crystal; space group; functional; result
Pb2 Se3 Sr1; No. 164; PBE0-1/3; calculated Eg (direct) 2.417 eV
O5 Rb2 Si1 Zr1; No. 62; DFT (r2SCAN); "electron density-of-states effective mass 3.0 mₑ; effective density of states for electrons at T = 300 K 1.3e+20 cm^-3; energy separation between the two lowest conduction bands 0.00 eV; effective hole mass 2.5 mₑ; DOS effective mass m*_DOS (holes) 6.2 mₑ; NV (300 K) 3.9e+20 cm^-3"
Ca2 Ga2 O5; No. 61; hybrid DFT (HSE06); formation energy per atom -2.48 eV/atom
Mn2 Nb1 O6; No. 12; rVV10; "density of states within about 0.2 eV of the Fermi energy 0.570 states/eV per atom; near-EF spin polarization -66.73 %; Voigt–Reuss–Hill shear modulus 36.96 GPa; E_Hill 91.57 GPa; largest local spin magnetic moment μ_spin 2.225 μ_B; Poisson's ratio (Voigt–Reuss–Hill average) 0.239"
vanadium; No. 227; DFT (r2SCAN); "number of electrons in occupied 3d states per V atom 4.0; band center ε_3d − EF of occupied V states -1.14 eV"
Fe5 Ga2 Ni1; No. 139; DFT (r2SCAN); total magnetic moment per atom 1.58 μB per atom
Pd1 Zn2 Zr3; No. 99; DFT (r2SCAN); "number of electrons in occupied 4d states per Zr atom 3.2; band center ε_4d − EF of occupied Zr states -1.66 eV; number of electrons in occupied 4d states per Pd atom 9.3; band center ε_4d − EF of occupied Pd states -3.58 eV; number of electrons in occupied 3d states per Zn atom 9.9; band center ε_3d − EF of occupied Zn states -7.33 eV"
Ba2 Ge1 Pt1; No. 160; r²SCAN+rVV10; resistivity–mean free path product along the worst axis 110 ×10⁻¹⁶ Ω m²